DFT results

Crystal; Symmetry; Method; Result
Ti10Si3Sb3; P-62m; DFT-r2SCAN; "hull distance 90 meV atom⁻¹; E_coh 4.91 eV/atom; N(E_F) 0.76 per eV per atom; band value of the electronic specific heat coefficient 28.5 mJ/(mol K²); crystal density 5.66 g/cc; SOC-corrected formation energy -0.634 eV/atom"
VAlB4; P6/mmm, no. 191; DFT-r2SCAN; "hull distance 39 meV atom⁻¹; E_coh 5.88 eV/atom; N(E_F) 0.16 per eV per atom; band value of the electronic specific heat coefficient 2.28 mJ/(mol K²); crystal density 4.11 g/cc"
VMnFe6; Pm-3, no. 200; DFT-r2SCAN; "hull distance 118 meV atom⁻¹; E_coh 4.44 eV/atom; N(E_F) 0.57 per eV per atom; band value of the electronic specific heat coefficient 10.80 mJ/(mol K²); crystal density 7.49 g/cc"
Sc2Ti4Sn3N3; C2/c, no. 15; DFT-r2SCAN; "hull distance 38 meV atom⁻¹; E_coh 5.49 eV/atom; N(E_F) 0.55 per eV per atom; band value of the electronic specific heat coefficient 15.6 mJ/(mol K²); crystal density 6.20 g/cc; SOC-corrected formation energy -1.240 eV/atom"